{"compound": "barium palladium mercury sulfide (BaPd3HgS2)", "space_group": "R-3m", "method": "GGA-PBE", "unit cell volume (hexagonal axes, Z = 3) [Å³]": 500.6}
{"compound": "manganese iron selenide (Mn3Fe2Se6)", "space_group": "P-3m1", "method": "r²SCAN", "unit cell volume (11 atoms) [Å³]": 242.7}
{"compound": "Zr2TiAuN", "space_group": "P4/mmm", "method": "r²SCAN", "unit cell volume (Z = 1) [Å³]": 82.10}
{"compound": "BaCa2H5F", "space_group": "P4/nmm", "method": "r²SCAN", "unit cell volume [Å³]": 263.3, "number of formula units Z": 2}
{"compound": "intermetallic Ti3Ni4Ga", "space_group": "P4/mmm", "method": "r²SCAN", "unit cell volume [Å³]": 103.8, "number of atoms in the cell": 8}
{"compound": "indium sulfide (In3S4)", "space_group": "C2/m", "method": "GGA-PBEsol", "unit cell volume (Z = 2) [Å³]": 311.5}
{"compound": "lanthanum copper sulfide (La2CuS4)", "space_group": "P21/c", "method": "r²SCAN", "unit cell volume [Å³]": 620.2, "number of atoms in the cell": 28, "volume per atom [Å³]": 22.15}
{"compound": "germanium selenide (GeSe)", "space_group": "R3m", "method": "HSE06+D3", "unit cell volume (hexagonal axes) [Å³]": 143.2, "number of formula units Z": 3}
{"compound": "osmium iron carbide (Os2Fe3C)", "space_group": "P41212", "method": "GGA-PBE", "unit cell volume [Å³]": 275.0, "number of atoms in the cell": 24}
{"compound": "GaAlNAs", "space_group": "P3m1", "method": "r²SCAN", "unit cell volume (Z = 1) [Å³]": 66.11}
{"compound": "hafnium oxide (Hf3O4)", "space_group": "Cmc21", "method": "r²SCAN", "unit cell volume [Å³]": 1929, "number of atoms in the cell": 140}
{"compound": "body-centered cubic vanadium", "method": "WC", "unit cell volume [Å³]": 25.95, "number of atoms in the cell": 2}
{"compound": "barium rhodium boride (BaRhB)", "space_group": "P4/nmm", "method": "r²SCAN", "unit cell volume [Å³]": 150.5, "number of atoms in the cell": 6}
{"compound": "Sc2CF2", "space_group": "R-3m", "method": "r²SCAN+rVV10", "unit cell volume (hexagonal axes) [Å³]": 378.9, "number of formula units Z": 6}
{"compound": "cadmium cyanamide (CdCN2)", "space_group": "R-3m", "method": "GGA-PBEsol", "unit cell volume (hexagonal axes, 12 atoms) [Å³]": 157.3}
{"compound": "Sr3InN3", "space_group": "P63/m", "method": "PET-OMat-S+D3(BJ) (machine-learned potential)", "unit cell volume (14 atoms) [Å³]": 284.1, "volume per atom [Å³]": 20.30}